| crystal | theory | remark | n-type Schottky barrier [eV] | p-type Schottky barrier [eV] |
|---|---|---|---|---|
| film of Hf2Si on AlAs(001) | r2SCAN with HSE06 band edges | this method failed its lab check | 0.74 | 1.26 |
| film of YSb on InAlAs2(110) | r2SCAN with HSE06 band edges | this method failed a lab check: a barrier's change between two contacts on one III–V crystal; this method failed a lab check: a barrier's change between two nitrides or other such compounds on Si or Ge | -0.04 | 1.40 |